MAX-phase Ti<sub>2</sub>GeC by r2SCAN => superconducting gap parameter Δ 0.028 meV, superconducting London penetration depth 49 nm, coherence length 2900 nm, phonon-enhanced Sommerfeld coefficient 5.4 mJ/(K² mol of formula units), total DOS at the Fermi level (both spins) 0.42 per eV per atom, Drude plasma energy 4.7 eV [observed: Sommerfeld coefficient = 4.8 mJ/(mol K²) (MAX phase, low-temperature heat capacity)]
CaNiCu<sub>2</sub> [R3m, rhombohedral] by r2SCAN => energy above the convex hull 54 meV/atom, E<sub>coh</sub> per atom 3.69 eV per atom, N(E<sub>F</sub>) 0.44 per eV per atom, γ<sub>band</sub> 4.16 mJ/(mol K²), ρ 5.38 g/cc
BiInTe<sub>2</sub> [R-3m, rhombohedral] by PET-OMAD-S (machine-learned potential) => softest optical mode frequency at q = 0 (negative if unstable) 59.62 cm-1, mean linear expansion coefficient α at 300 K 18.89 ×10⁻⁶ K⁻¹, mean Gruneisen parameter ⟨γ⟩ (300 K) 1.610, heat capacity C<sub>p</sub> at 300 K 101.28 J/(mol K), entropy at 298.15 K 207.56 J/(mol K)
In<sub>2</sub>Ga<sub>3</sub>Sn [C2/c, monoclinic] by r2SCAN => energy above the convex hull 125 meV/atom, E<sub>coh</sub> per atom 2.64 eV per atom, N(E<sub>F</sub>) 0.40 per eV per atom, γ<sub>band</sub> 5.70 mJ/(mol K²), ρ 6.79 g/cc, SOC-corrected formation energy 0.126 eV per atom
V<sub>4</sub>SiS<sub>8</sub> [F-43m, cubic], cell parameters taken from V<sub>4</sub>SiSe<sub>8</sub> by PBEsol+DMFT => electronic heat capacity coefficient 98.07 mJ/(mol K²)
SrGeN<sub>2</sub> [C2/c, monoclinic] by r2SCAN => heat capacity at constant volume (50 K) 14.4 J/(mol K), heat capacity at constant volume (100 K) 35.2 J/(mol K), heat capacity at constant volume (200 K) 61.2 J/(mol K), heat capacity at constant volume (298 K) 76.0 J/(mol K), heat capacity at constant volume (600 K) 92.0 J/(mol K), heat capacity at constant volume (1000 K) 96.8 J/(mol K)
NbSe2 [P63/mmc] by PBEsol+DMFT => electronic heat capacity coefficient 5.868 mJ/(mol K²) [observed: Sommerfeld coefficient = 20.49 mJ/(mol K²)]
PdCuSb<sub>2</sub> [P-3m1, trigonal] by PBEsol => softest optical mode frequency at q = 0 (negative if unstable) 93.75 cm-1, mean linear expansion coefficient α at 300 K 13.14 ×10⁻⁶ K⁻¹, linear thermal expansion coefficient perpendicular to the c axis at 300 K 13.87 ×10⁻⁶ K⁻¹, CTE ∥ c at 300 K 11.69 ×10⁻⁶ K⁻¹, mean Gruneisen parameter ⟨γ⟩ (300 K) 1.998, heat capacity C<sub>p</sub> at 300 K 100.08 J/(mol K)
Rb<sub>2</sub>EuNb<sub>2</sub>O<sub>7</sub> [I4/mmm, tetragonal] by r2SCAN => energy above the convex hull 0.0 meV/atom, E<sub>coh</sub> per atom 5.90 eV per atom, N(E<sub>F</sub>) 0.26 per eV per atom, γ<sub>band</sub> 7.3 mJ/(mol K²), ρ 5.72 g/cc
Co<sub>2</sub>CuAg<sub>3</sub>Al<sub>4</sub> [Amm2, orthorhombic] by PBEsol+DMFT => electronic heat capacity coefficient 168.5 mJ/(mol K²)
La3AlCrSe7 [P1] by r2SCAN+rVV10 => lattice vibrational entropy at 50 K 62 J/(mol K), lattice vibrational entropy at 100 K 178 J/(mol K), lattice vibrational entropy at 200 K 347 J/(mol K), lattice vibrational entropy at 298 K 457 J/(mol K), lattice vibrational entropy at 600 K 661 J/(mol K), lattice vibrational entropy at 1000 K 812 J/(mol K)
La<sub>2</sub>NiAgZn [P2<sub>1</sub>/m, monoclinic], (010)-oriented surface, 9.0 Å thick layer by PBEsol+DMFT => electronic heat capacity coefficient 8.175 mJ/(mol K²)
Th<sub>7</sub>Ru<sub>3</sub> [P6<sub>3</sub>mc, hexagonal] by r2SCAN => energy above the convex hull 0.0 meV/atom, E<sub>coh</sub> per atom 6.47 eV per atom, N(E<sub>F</sub>) 0.92 per eV per atom, γ<sub>band</sub> 21.6 mJ/(mol K²), ρ 11.82 g/cc, SOC-corrected formation energy -0.432 eV per atom [observed: formation enthalpy = -505.4 kJ/mol, or -0.5238 eV/atom (hexagonal, 298 K)]
Pd<sub>3</sub>GeSe [Pmc2<sub>1</sub>, orthorhombic] by r2SCAN => energy above the convex hull 120 meV/atom, E<sub>coh</sub> per atom 4.09 eV per atom, N(E<sub>F</sub>) 0.50 per eV per atom, γ<sub>band</sub> 5.85 mJ/(mol K²), ρ 8.58 g/cc
Nb<sub>4</sub>C<sub>2</sub>BiS [P-6m2, hexagonal] by r2SCAN => energy above the convex hull 79 meV/atom, E<sub>coh</sub> per atom 6.40 eV per atom, N(E<sub>F</sub>) 0.51 per eV per atom, γ<sub>band</sub> 9.68 mJ/(mol K²), ρ 8.65 g/cc, SOC-corrected formation energy -0.615 eV per atom
VO [P4/nmm] by PBEsol+DMFT => electronic heat capacity coefficient 5.758 mJ/(mol K²)